First-principles data

* orthorhombic Ba3SrCuO5 (space group Pmmn, No. 59): DFT-r2SCAN signed distance to the hull of all other phases (positive above) 21 meV per atom
* trigonal TiNb2 (space group P-3m1, No. 164): DFT-r2SCAN signed distance to the hull of all other phases (positive above) 14 meV per atom
* tetragonal La2Pt2Bi (space group P4/mbm, No. 127): DFT-r2SCAN signed distance to the hull of all other phases (positive above) 36 meV per atom, DOS(EF) 0.52 per eV per atom
* orthorhombic ThTe2 (space group Pnma, No. 62): r2SCAN+rVV10 signed distance to the hull of all other phases (positive above) -44 meV per atom
* monoclinic Ba(OH)2·H2O (space group Cm, No. 8): r2SCAN+rVV10 signed distance to the hull of all other phases (positive above) 30 meV per atom
* orthorhombic LiNiPd2 (space group Cmmm, No. 65): DFT-r2SCAN signed distance to the hull of all other phases (positive above) 44 meV per atom
* monoclinic LiBe2F5 (space group C2, No. 5): r2SCAN+rVV10 signed distance to the hull of all other phases (positive above) 70 meV per atom
* cubic Fe3AlH (space group Pm-3m, No. 221): DFT-r2SCAN signed distance to the hull of all other phases (positive above) 26 meV per atom, DOS(EF) 0.45 per eV per atom
* tetragonal ZrZnGa2 (space group P4/mmm, No. 123): DFT-r2SCAN signed distance to the hull of all other phases (positive above) -13 meV per atom, DOS(EF) 0.22 per eV per atom
* monoclinic CuVF8 (space group C2/m, No. 12): r2SCAN+U signed distance to the hull of all other phases (positive above) 15 meV per atom
* Mg5(OH)10·18H2O (space group P1): r2SCAN+rVV10 signed distance to the hull of all other phases (positive above) 24 meV per atom
* monoclinic Na3Gd3Mg2S8 (space group C2, No. 5): DFT-PBE signed distance to the hull of all other phases (positive above) 40 meV per atom
* tetragonal Na5Ag2Cl7 (space group I4/mmm, No. 139): r2SCAN+rVV10 signed distance to the hull of all other phases (positive above) 3 meV per atom
* monoclinic ThTe2Se (space group P21/m, No. 11): HSEsol signed distance to the hull of all other phases (positive above) 24 meV per atom
* SrI2 (space group Pnma): r2SCAN+rVV10 signed distance to the hull of all other phases (positive above) 22 meV per atom
* trigonal NeTl2Ca3O4 (space group P-3m1, No. 164): r2SCAN+rVV10 signed distance to the hull of all other phases (positive above) 17 meV per atom